We ran PET-OMat-S (machine-learned potential) on Eu2MgZnAl6 (C222) (biaxial ε_∥ = -1.5%, (100) plane) and found that its E_strained − E_unstrained is 3.829 meV atom⁻¹ and its average in-plane stress (σ_xx + σ_yy)/2 (tensile > 0) is -1.913 GPa.

We ran GFN1-xTB (tight binding) on anatase TiO2 (uniaxial strain ∥ [110]: +1.5%, transverse dimensions constant) and found that its E_strained − E_unstrained is 1.846 meV atom⁻¹ and its tension-positive uniaxial stress is 3.794 GPa.